First-principles data

r2SCAN meta-GGA run on MnSO4 [Cmcm] finished: conventional cell volume (24 atoms) = 288.2 Å³